formula & space group & system & functional & result \\
\hline
Ni2RhBi4 & C2/m & - & r2SCAN & maximum ρλ over the transport axes 26.1 ×10⁻¹⁶ Ω m² \\
CrBr3(0001) [R-3] on ZnO(0001)B [P63mc], fit 2 & - & - & r2SCAN+rVV10 with HSE06 band edges & band offset VBM(CrBr3) − VBM(ZnO) -1.42 eV; band offset CBM(CrBr3) − CBM(ZnO) -0.944 eV \\
Co7Ir3 & Amm2, No. 38 & - & r2SCAN & Fermi-level DOS projected onto Co 3d orbitals (per eV per Co atom) 0.87; Fermi-level DOS projected onto Ir 5d orbitals (per eV per Ir atom) 0.79 \\
C21H15F2NO & P21 & - & r2SCAN+rVV10 & N quadrupolar coupling constant C_Q (absolute value) 4.92 MHz; highest nuclear quadrupole resonance frequency of nitrogen 4.08 MHz \\
Ca5Pt2Sn & I4/mcm & - & r2SCAN & elastic constant C11 68.6 GPa; elastic constant C12 38.9 GPa; elastic constant C13 30.3 GPa; elastic constant C33 56.0 GPa; elastic constant C44 23.9 GPa; elastic constant C66 27.3 GPa \\
Ba2Mg4ZnGa3 & P-4m2, No. 115 & - & r2SCAN & mean atomic volume 26.2 Å^3/atom \\
InGa5P4As2 & P3m1, No. 156 & - & PET-OMat-S (machine-learned potential) & frequency of the lowest Γ-point optical mode (negative values denote imaginary frequencies) 35.23 cm-1 \\
zinc-blende GeSi & - & Cd substituting for Ge (Cd_Ge), in the growth that favours it most & r2SCAN with HSE06 band edges & defect formation energy with E_F halfway between the VBM and CBM 2.24 eV \\